CoGaIrY2 (Imm2, No. 44) by r²SCAN -> electrons per atom (filled shells, Ga 4s) 1.2, band centre from the Fermi level (filled shells, Ga 4s) -6.87 eV, electrons per atom (filled shells, Ga 4p) 2.4, band centre from the Fermi level (filled shells, Ga 4p) -2.72 eV
KH2PO4 (Fdd2), neutral P vacancy, P-rich by r²SCAN -> unrelaxed formation energy 16.71 eV, change of net moment 1 μB